Formula & Symmetry & Functional & Result \\
\hline
Ca₂NiSi₂ & C2/m & r2SCAN & conventional cell volume (20 atoms) 402.2 Å³ \\
AgFeO(SeO3) & P-1 & r2SCAN+U+rVV10 & conventional cell volume 185.8 Å³; number of atoms in the cell 14 \\